[DFT (r2SCAN)] Ca4Ag3Si in #166: bulk modulus = 43 GPa
[DFT (r2SCAN)] Ni3Cu3Zn2B in P-62m: formation energy = -0.14 eV/atom
[DFT (r2SCAN)] CaNb2Ru3 in #123: permittivity at 633 nm (ε1) = 6.8, permittivity at 633 nm (ε2) = 28
[r2SCAN+SOC] BaCuCrSe3 in #63: orbital moments (spins along b, Cu) = 0.004 μB, orbital moments (spins along a, Cu) = 0.002 μB
[DFT (r2SCAN)] Ba2Mg5Zn4 in C2/m: interband ε2 (3 eV) = 7.4, interband ε2 (5 eV) = 2.6
[HSE06+BSE] LaCl3 in #194 (remark: doubtful): binding energy of the lowest direct exciton = 0.721 eV, energy of the lowest bright exciton = 4.254 eV, refractive index at 589 nm with excitons = 2.074 [observed: LaCl3 (hexagonal, P63/m): refractive index = 1.9]
[DFT (r2SCAN)] Mg2CuZn3 in #166: states at the Fermi level per eV per atom of its element (Cu 3d) = 0.053, states at the Fermi level per eV per atom of its element (Zn 3d) = 0.006
[r2SCAN with HSE06 band edges] SrTiN2 in #129, titanium interstitial (Ti_i) (remark: further charges may be stable): transition level above valence band (+1/0) = 1.95 eV, transition level below conduction band (+1/0) = 0.01 eV